First-principles data

Formula & Symmetry & System & Theory & Result \\
\hline
Sr$_8$Si$_{11}$ (strontium silicide) & Imm2 & - & r2SCAN & E_above_hull 27 meV/atom; atomization energy per atom 3.92 eV/atom; D(E$_F$) 0.47 per eV per atom; bare electronic specific heat coefficient γ 21.1 mJ/(mol K²); calculated density 3.42 g/cm3 \\
intermetallic CaTa$_2$Al$_4$ & I4/mmm & - & r2SCAN & E_above_hull 69 meV/atom; atomization energy per atom 4.90 eV/atom; D(E$_F$) 0.55 per eV per atom; bare electronic specific heat coefficient γ 9.03 mJ/(mol K²); calculated density 6.47 g/cm3; heat of formation with spin-orbit effects included -0.276 eV/atom \\
SrNi$_2$Si (strontium nickel silicide) & R-3m & - & r2SCAN & E_above_hull 12 meV/atom; atomization energy per atom 4.44 eV/atom; D(E$_F$) 0.55 per eV per atom; bare electronic specific heat coefficient γ 5.20 mJ/(mol K²); calculated density 5.29 g/cm3 \\
Nb2Co7 & C2/m & - & PBEsol+DMFT & Sommerfeld parameter γ 61.695 mJ/(mol K²) \\
Y2Mn5Co12 & R-3m & - & r2SCAN & E_above_hull 110 meV/atom; atomization energy per atom 4.32 eV/atom; D(E$_F$) 0.42 per eV per atom; bare electronic specific heat coefficient γ 18.6 mJ/(mol K²); calculated density 7.52 g/cm3 \\
intermetallic Sr$_2$CaPt$_4$Zn$_3$ & P-4m2 & - & r2SCAN & E_above_hull 77 meV/atom; atomization energy per atom 4.04 eV/atom; D(E$_F$) 0.40 per eV per atom; bare electronic specific heat coefficient γ 9.5 mJ/(mol K²); calculated density 9.47 g/cm3; heat of formation with spin-orbit effects included -0.723 eV/atom \\
intermetallic Hf$_2$Pd$_9$Au & P4/mmm & - & r2SCAN & E_above_hull 0.0 meV/atom; atomization energy per atom 5.07 eV/atom; D(E$_F$) 0.31 per eV per atom; bare electronic specific heat coefficient γ 8.8 mJ/(mol K²); calculated density 13.28 g/cm3; heat of formation with spin-orbit effects included -0.647 eV/atom \\
La2PtCu3Al4 & P-4m2 & - & r2SCAN & E_above_hull 57 meV/atom; atomization energy per atom 4.56 eV/atom; D(E$_F$) 0.66 per eV per atom; bare electronic specific heat coefficient γ 15.6 mJ/(mol K²); calculated density 6.78 g/cm3; heat of formation with spin-orbit effects included -0.595 eV/atom \\
GaAlP$_2$ (gallium aluminum phosphide) & P2/m & - & PBEsol & lowest q = 0 optical phonon frequency ν$_{opt}$ (minus sign if imaginary) 70.26 cm^-1; average linear thermal expansion coefficient at 300 K 4.621 ppm/K; mode-averaged Grüneisen parameter at T = 300 K 0.627; C$_p$ at 300 K 85.52 J/(mol K); entropy at 298.15 K 96.56 J/(mol K) \\
Na$_3$Sc$_2$ZrS$_6$ (sodium scandium zirconium sulfide) & C2/m & - & r2SCAN & E_above_hull 17 meV/atom; atomization energy per atom 4.81 eV/atom; D(E$_F$) 0.37 per eV per atom; bare electronic specific heat coefficient γ 10.3 mJ/(mol K²); calculated density 3.06 g/cm3 \\
intermetallic Nb$_2$W & I4/mmm & - & PBEsol+DMFT & Sommerfeld parameter γ 7.728 mJ/(mol K²) \\
MoAs & P-6m2 & on the lattice of MoP & PBEsol+DMFT & Sommerfeld parameter γ 2.058 mJ/(mol K²) \\